DFT-PBE gives Cs2MoLiF6 in Fm-3m, No. 225 a unit cell volume of 678.4 Å³ and a number of formula units Z of 4.

DFT-PBE predicts that FeSi-type PtAl has a unit cell volume of 118.7 Å³ and a number of atoms in the cell of 8.

DFT-HSE06 predicts that LuGaO3 in P6_3cm, No. 185 has a cell volume V (30 atoms) of 356.1 Å³.

DFT-PBE predicts that Hf4ZrN5 in Immm, No. 71 has a cell volume of 236.4 Å³ and a number of formula units Z of 2.

r2SCAN-L predicts that ZrGaAl2 in I4/mmm, No. 139 has a cell volume of 139.0 Å³ and a number of formula units Z of 2.

r2SCAN+rVV10 predicts that K3SbS4 in Fmm2, No. 42 has a volume of the unit cell of 902.1 Å³ and a number of formula units Z of 4.

r2SCAN+SOC predicts that CaHf2Pt2 in I4/mmm, No. 139 has a cell volume V (10 atoms) of 225.0 Å³.

DFT-PBE gives InGaAl2N4 in Pm, No. 6 a volume of the conventional unit cell (8 atoms) of 97.68 Å³.

DFT-PBE predicts that cubic CoZrF6 has a conventional cell volume of 540.5 Å³ and a number of formula units Z of 4.

LAK predicts that Si5Ge4Sn in R3m, No. 160 has a unit cell volume (hexagonal axes, 30 atoms) of 699.1 Å³.

DFT-r2SCAN gives CsCuSe3 in P-1, No. 2 a unit cell volume of 301.8 Å³ and a number of atoms in the cell of 10.

LAK predicts that Nb6AlGa in Pm-3, No. 200 has a cell volume V (8 atoms) of 144.0 Å³.